Formula  Space group  Method  Result
La$_3$Al$_2$Sn$_4$  #12  DFT-r2SCAN  ε″ (interband, 0.5 eV) 45; ε″ (interband, 0.75 eV) 34; ε″ (interband, 1 eV) 32; ε″ (interband, 1.25 eV) 27; ε″ (interband, 1.5 eV) 21; ε″ (interband, 2 eV) 14
Hf$_4$SbAsP$_2$  #187  DFT-r2SCAN  ε″ (interband, 0.5 eV) 58; ε″ (interband, 0.75 eV) 43; ε″ (interband, 1 eV) 35; ε″ (interband, 1.25 eV) 30; ε″ (interband, 1.5 eV) 24; ε″ (interband, 2 eV) 15
LaPt2GaSi  P4/nmm  DFT-r2SCAN  ε″ (interband, 0.5 eV) 77; ε″ (interband, 0.75 eV) 55; ε″ (interband, 1 eV) 31; ε″ (interband, 1.25 eV) 20; ε″ (interband, 1.5 eV) 14; ε″ (interband, 2 eV) 12
Zr$_3$Ru  #63  DFT-r2SCAN  ε″ (interband, 3 eV) 17; ε″ (interband, 5 eV) 10
LaInBi$_2$  #123  r2SCAN+rVV10  ε″ (interband, 0.5 eV) 100; ε″ (interband, 0.75 eV) 59; ε″ (interband, 1 eV) 33; ε″ (interband, 1.25 eV) 24; ε″ (interband, 1.5 eV) 21; ε″ (interband, 2 eV) 14
Mg$_6$RhBi$_2$  #71  r2SCAN+rVV10  ε″ (interband, 3 eV) 13; ε″ (interband, 5 eV) 6.1
Hf$_6$NiTe$_2$  #189  DFT-r2SCAN  ε″ (interband, 0.5 eV) 39; ε″ (interband, 0.75 eV) 48; ε″ (interband, 1 eV) 34; ε″ (interband, 1.25 eV) 31; ε″ (interband, 1.5 eV) 32; ε″ (interband, 2 eV) 17
WOs$_3$  #194  DFT-r2SCAN  ε″ (interband, 3 eV) 29; ε″ (interband, 5 eV) 21
Sc$_3$AlO  #65  DFT-r2SCAN  ε″ (interband, 0.5 eV) 32; ε″ (interband, 0.75 eV) 27; ε″ (interband, 1 eV) 22; ε″ (interband, 1.25 eV) 28; ε″ (interband, 1.5 eV) 22; ε″ (interband, 2 eV) 19
Heusler MgNi$_2$In  -  DFT-r2SCAN  ε″ (interband, 0.5 eV) 6.6; ε″ (interband, 0.75 eV) 6.3; ε″ (interband, 1 eV) 9.4; ε″ (interband, 1.25 eV) 11; ε″ (interband, 1.5 eV) 11; ε″ (interband, 2 eV) 8.5
Ca$_2$MgPt$_4$Zn$_3$  #115  DFT-r2SCAN  ε″ (interband, 3 eV) 9.9; ε″ (interband, 5 eV) 4.5
Ba$_2$Rh$_3$  #64  DFT-r2SCAN  ε″ (interband, 3 eV) 14; ε″ (interband, 5 eV) 5.8
YNi$_2$Sb  #194  DFT-r2SCAN  ε″ (interband, 3 eV) 9.8; ε″ (interband, 5 eV) 9.1
TbNiGe$_2$  #63  DFT-r2SCAN  ε″ (interband, 3 eV) 13; ε″ (interband, 5 eV) 11
BaIrPdIn$_2$  #129  DFT-r2SCAN  ε″ (interband, 3 eV) 8.1; ε″ (interband, 5 eV) 3.6
BaAg2O3  Pmmn  DFT-r2SCAN  ε″ (interband, 3 eV) 1.9; ε″ (interband, 5 eV) 2.9
SrYS$_2$  #166  DFT-r2SCAN  ε″ (interband, 3 eV) 0.52; ε″ (interband, 5 eV) 3.4
Cu$_2$CoO$_4$  #227  r2SCAN+U  ε″ (interband, 0.5 eV) 0.00; ε″ (interband, 0.75 eV) 0.01; ε″ (interband, 1 eV) 0.99; ε″ (interband, 1.25 eV) 3.2; ε″ (interband, 1.5 eV) 8.9; ε″ (interband, 2 eV) 16
Y$_2$ScHfN$_4$  #10  DFT-r2SCAN  ε″ (interband, 0.5 eV) 0.38; ε″ (interband, 0.75 eV) 2.7; ε″ (interband, 1 eV) 0.61; ε″ (interband, 1.25 eV) 0.23; ε″ (interband, 1.5 eV) 0.15; ε″ (interband, 2 eV) 0.10
MgRhPtAl  #216  DFT-r2SCAN  ε″ (interband, 0.5 eV) 40; ε″ (interband, 0.75 eV) 27; ε″ (interband, 1 eV) 22; ε″ (interband, 1.25 eV) 20; ε″ (interband, 1.5 eV) 19; ε″ (interband, 2 eV) 16
MgIr$_2$Zn$_6$  #166  DFT-r2SCAN  ε″ (interband, 0.5 eV) 70; ε″ (interband, 0.75 eV) 31; ε″ (interband, 1 eV) 23; ε″ (interband, 1.25 eV) 19; ε″ (interband, 1.5 eV) 18; ε″ (interband, 2 eV) 15
TaNi$_3$Pd$_2$  #65  DFT-r2SCAN  ε″ (interband, 3 eV) 21; ε″ (interband, 5 eV) 7.6
Y$_2$FeZnC  #123  DFT-r2SCAN  ε″ (interband, 3 eV) 11; ε″ (interband, 5 eV) 5.1
Cu2AuSi  Pmmm  DFT-r2SCAN  ε″ (interband, 3 eV) 10; ε″ (interband, 5 eV) 7.2
HfTi$_3$Bi$_2$As$_2$  #156  DFT-r2SCAN  ε″ (interband, 0.5 eV) 58; ε″ (interband, 0.75 eV) 43; ε″ (interband, 1 eV) 33; ε″ (interband, 1.25 eV) 23; ε″ (interband, 1.5 eV) 19; ε″ (interband, 2 eV) 17
Sr$_4$Pt$_2$Bi$_5$  #10  r2SCAN+rVV10  ε″ (interband, 3 eV) 12; ε″ (interband, 5 eV) 6.0
Er2RuIn  P4/mmm  DFT-r2SCAN  ε″ (interband, 3 eV) 15; ε″ (interband, 5 eV) 9.9
Y$_2$PdGe$_3$  #191  DFT-r2SCAN  ε″ (interband, 0.5 eV) 33; ε″ (interband, 0.75 eV) 15; ε″ (interband, 1 eV) 13; ε″ (interband, 1.25 eV) 18; ε″ (interband, 1.5 eV) 19; ε″ (interband, 2 eV) 25
Sc$_5$Pd$_9$Si$_7$  #174  DFT-r2SCAN  ε″ (interband, 3 eV) 13; ε″ (interband, 5 eV) 7.8
FeCuAl2  P4/mmm  DFT-r2SCAN  ε″ (interband, 3 eV) 14; ε″ (interband, 5 eV) 12
Zr$_6$TaIn$_5$  #65  DFT-r2SCAN  ε″ (interband, 3 eV) 15; ε″ (interband, 5 eV) 9.9
Mg8Pd2In  C2/m  DFT-r2SCAN  ε″ (interband, 0.5 eV) 99; ε″ (interband, 0.75 eV) 73; ε″ (interband, 1 eV) 51; ε″ (interband, 1.25 eV) 38; ε″ (interband, 1.5 eV) 34; ε″ (interband, 2 eV) 20